Within DFT-r2SCAN, Na₂Y₂O₇B₂ (P2₁/c, #14) is found to have an rms vibrational amplitude of Na in the a direction at 298 K of 0.105 Å, an RMS atomic displacement (Na, b axis, 298 K) of 0.141 Å, a square root of the c-axis mean-square displacement (MSD) of Na at 298 K of 0.118 Å, an rms vibrational amplitude of Y in the a direction at 298 K of 0.069 Å, an RMS atomic displacement (Y, b axis, 298 K) of 0.063 Å and a square root of the c-axis mean-square displacement (MSD) of Y at 298 K of 0.069 Å.